First-principles data

compound	space group	method	vibrational entropy at 50 K [J/(mol K)]	vibrational entropy at 100 K [J/(mol K)]	vibrational entropy at 200 K [J/(mol K)]	vibrational entropy at 298 K [J/(mol K)]	vibrational entropy at 600 K [J/(mol K)]	vibrational entropy at 1000 K [J/(mol K)]
BaCuLaS3	Pnma	DFT-r2SCAN	24.6	75.6	156.6	211.2	312.6	388.2